Within DFT (r2SCAN), SmScP2 (samarium scandium phosphide) [R-3m] (remark: other calculations of this phase find no net moment) is found to have a magnetic moment of 5.14 μB per formula unit.
Sr3YScAs4 (strontium yttrium scandium arsenide) [Cm] was studied in DFT (r2SCAN), where its magnetic moment equals 0.00 μB per formula unit.
Mn6ZnSnN2 [P4/mmm] was studied in hybrid DFT (HSE06) (remark: another spin order may be lower), where its magnetic moment equals 22.15 μB per formula unit.
Within hybrid DFT (HSE06), BP [R3m] is found to have a magnetic moment of 0.00 μB per formula unit.
Mg2SnSiP4 [I-4] was studied in hybrid DFT (HSE06), where its magnetic moment equals 0.00 μB per formula unit.
the Y-Fe-Co compound YFe4Co [P-6m2] was studied in DFT (r2SCAN), where its magnetic moment equals 11.40 μB per formula unit.
α-LiFeO2-type LiInO2 was studied in DFT (r2SCAN), where its magnetic moment equals 0.00 μB per formula unit.
Within r2SCAN+rVV10, NbKrBr5 [P-1] is found to have a magnetic moment of 0.00 μB per formula unit.
Bi2O2Se [I4/mmm] was studied in r2SCAN+D4, where its magnetic moment equals 0.00 μB per formula unit.
Within hybrid DFT (HSE06), Li3Mn2SnAs (lithium manganese tin arsenide) [P4mm] is found to have a magnetic moment of 0.00 μB per formula unit.
TlRuCrO6 (thallium ruthenium chromium oxide) [P-31m] was studied in DFT (PBEsol) (remark: another spin order may be lower), where its magnetic moment equals 1.27 μB per formula unit.
NbSiSb [P4/nmm] was studied in DFT (r2SCAN), where its magnetic moment equals 0.00 μB per formula unit.